{"compound": "magnesium vanadium oxide (Mg3VO4)", "space_group": "#13", "system": "double counting: following, bands: r2scan, kelvin: 600", "method": "r2SCAN+DMFT at 600 K, paramagnetic", "paramagnet's largest lasting local moment along one axis by DMFT [μB]": 2.91, "largest instantaneous local moment along one axis by DMFT [μB]": 2.98}
{"compound": "strontium vanadium oxide (SrV2O5)", "space_group": "#59", "method": "r2SCAN+DMFT at 600 K, paramagnetic", "paramagnet's largest lasting local moment along one axis by DMFT [μB]": 0.99}